Simulation summary

CoPtPdNi (Pmmm) by LDA (remark: another spin order may be lower) -> net moment per formula unit 3.38 μB
NiPt6Ga2 (C2/m) by r2SCAN -> net moment per formula unit 0.00 μB
Rb2Ti2O5 (Pbam) by r2SCAN -> net moment per formula unit 0.00 μB
Sc7NBr12 (R-3) by r2SCAN+rVV10 -> net moment per formula unit 0.00 μB
Ba2MnSnO6 (P-3m1) by PBEsol+U (remark: another spin order may be lower) -> net moment per formula unit 3.0 μB
CaTiF6 (Fm-3m) by r2SCAN -> net moment per formula unit 0.00 μB
MnNi6As (P4/mmm) by r2SCAN -> net moment per formula unit 6.84 μB
KNiP3O9 (R3) by revTPSS -> net moment per formula unit 2.00 μB